Calculated properties

* Ca1 Co2 Pt1 Si2 (space group Imma, orthorhombic): r2SCAN E above hull 23 meV atom⁻¹, atomisation energy per atom 5.10 eV/atom, electronic density of states at the Fermi level N(E_F) 0.17 per eV per atom, γ_bare 2.40 mJ/(mol K²), ρ_calc 7.85 g cm⁻³, formation energy E_f calculated with spin–orbit coupling (SOC) -0.671 eV/atom
* As1 Sb2 Se1 Y4 (space group P2/m, monoclinic): r²SCAN+rVV10 E above hull 23 meV atom⁻¹, atomisation energy per atom 5.28 eV/atom, electronic density of states at the Fermi level N(E_F) 0.23 per eV per atom, γ_bare 4.32 mJ/(mol K²), ρ_calc 5.85 g cm⁻³, formation energy E_f calculated with spin–orbit coupling (SOC) -1.688 eV/atom
* C3 Ta2 Zr2 (space group C2/m, monoclinic): r2SCAN E above hull 7 meV atom⁻¹, atomisation energy per atom 8.03 eV/atom, electronic density of states at the Fermi level N(E_F) 0.29 per eV per atom, γ_bare 4.76 mJ/(mol K²), ρ_calc 10.09 g cm⁻³, formation energy E_f calculated with spin–orbit coupling (SOC) -0.867 eV/atom
* Hg5Te4Se (space group R3m): r²SCAN+rVV10 E above hull 14 meV atom⁻¹, atomisation energy per atom 1.81 eV/atom, electronic density of states at the Fermi level N(E_F) 0.013 per eV per atom, γ_bare 0.3 mJ/(mol K²), ρ_calc 7.88 g cm⁻³, formation energy E_f calculated with spin–orbit coupling (SOC) -0.183 eV/atom
* Cu2 S1 (space group P21, monoclinic): r2SCAN E above hull 34 meV atom⁻¹, atomisation energy per atom 3.77 eV/atom, electronic density of states at the Fermi level N(E_F) 0.014 per eV per atom, γ_bare 0.09 mJ/(mol K²), ρ_calc 5.39 g cm⁻³; vs measured: Cu2 S1 (chalcocite, P21/c): density = 5.7 g/cm³ (specific gravity); Cu2 S1 (phase not stated): cohesive energy = 3.55 eV per atom (heats of formation)
* FePt6Cu (space group P4/mmm): r2SCAN E above hull 0.0 meV atom⁻¹, atomisation energy per atom 5.55 eV/atom, electronic density of states at the Fermi level N(E_F) 0.82 per eV per atom, γ_bare 15.36 mJ/(mol K²), ρ_calc 18.42 g cm⁻³, formation energy E_f calculated with spin–orbit coupling (SOC) -0.208 eV/atom
* Co6 Mo2 P3 (space group Pmmn, orthorhombic): r2SCAN E above hull 94 meV atom⁻¹, atomisation energy per atom 4.86 eV/atom, electronic density of states at the Fermi level N(E_F) 0.70 per eV per atom, γ_bare 18.0 mJ/(mol K²), ρ_calc 8.42 g cm⁻³
* Nb5 Ta2 Ti1 (space group I4/mmm, tetragonal): r2SCAN E above hull 30 meV atom⁻¹, atomisation energy per atom 6.57 eV/atom, electronic density of states at the Fermi level N(E_F) 1.54 per eV per atom, γ_bare 29.04 mJ/(mol K²), ρ_calc 10.11 g cm⁻³, formation energy E_f calculated with spin–orbit coupling (SOC) 0.024 eV/atom